First-principles data

1. ZnAu$_{2}$O$_{4}$ [C2/m], temperature: 900, bands: hse06, carriers: electrons, doping: 19: AMSET without the carriers' screening of phonons (r2SCAN's bands fitted to HSE06's, with spin-orbit coupling) mobility of electrons at 900 K by AMSET 4 cm²/(V s), mobility of electrons at 900 K by AMSET along the second-best axis 5 cm²/(V s), share of polar phonons in the pure crystal's scattering of electrons at 900 K 94 %, rate at which polar phonons scatter electrons in the pure crystal at 900 K 317.4 per ps, mobility with 10¹⁹ electrons per cm³ at 900 K by AMSET 4 cm²/(V s), conductivity with 10¹⁹ electrons per cm³ at 900 K by AMSET 6 S/cm